DFT results

ThNaK$_{2}$F$_{8}$ (space group Pmmm); r²SCAN; energy distance to the opposite-spin VBM 0.11 eV
GdYP$_{2}$O$_{8}$ (space group I-4m2); r²SCAN; energy distance to the opposite-spin VBM 0.01 eV